Simulation summary

Compound & Symmetry & Theory & Result \\
\hline
RaPoO3 & R3c & r2SCAN & cell volume (hexagonal axes) 544.5 Å³; number of formula units Z 6; volume per atom 18.15 Å³ \\
monoclinic Sc2AsPSe8 & C2 & SevenNet-0+D3(BJ) (machine-learned potential) & cell volume (24 atoms) 576.1 Å³; volume per atom 24.00 Å³ \\
Li2CeAs2 & P-3m1 & r2SCAN+rVV10 & cell volume (Z = 1) 106.4 Å³ \\
Ti3In & Pm-3n & MACE-MPA-0 (machine-learned potential) & cell volume 145.4 Å³; number of atoms in the cell 8; volume per atom 18.17 Å³ \\